r²SCAN predicts that 211 MAX phase Nb2AlC has a density of electronic states g(E) within roughly 0.2 eV on either side of the Fermi level of 0.376 states/eV per atom. RPBE gives Os/Ru(0001), 100 °C, 10 Pa (remark: counted from water less hydrogen) an energy of adsorbed oxygen of -0.01 eV. When unstrained Br1 K1 O3 (Br1 K1 O3 type, R3m) is measured, a = 6.015, c = 8.142 Å. r²SCAN predicts that Br1 K1 O3 (space group R3m) ((0001) in-plane biaxial strain of +3.6%) (remark: doubtful) has a lattice parameter c of 7.849 Å. HSE gives N2 Sr1 Zr1 (space group R-3m) a calculated bandgap of 1.16 eV. DD-RSH-CAM gives Cl2 F5 K3 (space group P-3m1) a calculated difference between the lowest direct and fundamental band gaps (E_dir − Eg) in DD-RSH-CAM of 0.00 eV. HSE predicts that I1 S1 Sm1 (space group R-3m) (remark: 4f levels left out) has a calculated bandgap of 3.29 eV. r2SCAN, on the structure from r2SCAN, of the electrons alone, at long wavelengths gives Rh1 Te1 Y1 (space group F-43m) an index of refraction computed with r²SCAN of 3.869 and a r2SCAN birefringence of 0.000. r²SCAN gives B2 Be2 Sc1 Ta1 (space group P-6m2) a volumetric mass density of 6.82 g cm⁻³, a formation energy ΔEcp relative to the most competing phases of 83 meV per atom, a cohesive energy Ec of 5.88 eV per atom and a total density of states (TDOS) at EF of 0.35 per eV per atom. r²SCAN gives D022 TaGa3 (remark: doubtful) a direction-averaged Drude plasma frequency of 2.453 eV, an unscreened plasma energy in the basal plane of 2.443 eV and a c-axis unscreened plasma energy of 2.472 eV. r²SCAN predicts that Au2 In1 La2 (space group P4/mbm) (element: H) has an average binding energy Eb of H in the voids of the host lattice of 0.17 eV per atom, a volumetric strain ΔV/V0 due to filling with H of 5.3 %, a hydrogen uptake in atoms per formula unit of 2, an energy of the H-filled structure relative to competing phases of 88 meV per atom and a magnitude of ΔV per incorporated H atom of 3.5 Å3. r²SCAN predicts that Ca3Y5P4 (space group P4/mmm) has a volumetric mass density of 3.23 g cm⁻³, a formation energy ΔEcp relative to the most competing phases of 59 meV per atom, a cohesive energy Ec of 4.56 eV per atom and a total density of states (TDOS) at EF of 0.62 per eV per atom. r²SCAN gives In4 Mo1 S4 Ta1 (space group P-6m2) a solar absorptivity of a planar surface of 34 %, a localized surface plasmon resonance quality factor −ε1/ε2 at 633 nm of 0.77, a spectral reflectance at 633 nm of 64 % and a T_vis (daylight, 10 nm thick film) of 45 %. r²SCAN predicts that KPt6B4 (space group P-3m1) has a volumetric mass density of 12.06 g cm⁻³, a formation energy ΔEcp relative to the most competing phases of 85 meV per atom, a cohesive energy Ec of 5.70 eV per atom and a total density of states (TDOS) at EF of 0.57 per eV per atom. r2SCAN+U+rVV10 predicts that K3CrCl5 (space group Cmcm) has a max. atomic moment of 3.51 μB, a magnetization of 0.00 T and an energy advantage of parallel spin alignment over the best alternative arrangement of -5.7 meV per magnetic atom. r²SCAN predicts that Mo2 Ta2 Ti3 Zn1 (space group P4/mmm) has a net magnetization of 0.00 μB/atom. Experiment gives Hg3 I2 S2 (orthorhombic, Imma) a density of 7.045 g/cm³ (X-ray density). r²SCAN gives Hg3 I2 S2 (space group R-3m) a volumetric mass density of 6.40 g cm⁻³, a formation energy ΔEcp relative to the most competing phases of 32 meV per atom and a cohesive energy Ec of 1.68 eV per atom.